At the r²SCAN+rVV10 level, InMgSc3 (I4mm) shows a volume of the unit cell of 230.0 Å³ and a number of atoms in the cell of 10.